DFT results

rhombohedral AuRhY3 (R3, rhombohedral) was studied in r2SCAN, where its cell volume V (hexagonal axes, 45 atoms) equals 1109 Å³.
monoclinic InAgSTe (Cc, monoclinic) was studied in r2SCAN, where its conventional cell volume (Z = 4) equals 463.3 Å³.
Within SevenNet-0 (machine-learned potential), trigonal CV2 (P-3m1, trigonal) is found to have a conventional cell volume (3 atoms) of 32.97 Å³.
hexagonal cadmium oxide (CdO) (P63/mmc, hexagonal) was studied in MS0, where its cell volume equals 53.19 Å³, its number of formula units Z equals 2 and its volume per atom equals 13.30 Å³.
Within r2SCAN+rVV10, orthorhombic Bi4As2S3 (Pnma, orthorhombic) is found to have a conventional cell volume of 1002 Å³ and a number of formula units Z of 4.
Within PBEsol, Co4Rh (I4/m) is found to have a unit cell volume (10 atoms) of 111.9 Å³ and a volume per atom of 11.19 Å³.
Within PBE+U, tetragonal Ni5Ru4EuSi4 (I4/mcm, tetragonal) is found to have a cell volume of 775.0 Å³ and a number of formula units Z of 4.
Within r2SCAN, ThCr2Si2-type Pd2SrSb2 (I4/mmm, tetragonal) is found to have a unit-cell volume of 238.1 Å³ and a number of atoms in the cell of 10.